First-principles data

1. Ba3Sr2In4 (P-3m1), K substituting for Sr, 1 in 8: DFT-HSE06 (remark: doubtful: it includes the strain energy of another functional's geometry) substitution energy 0.96 eV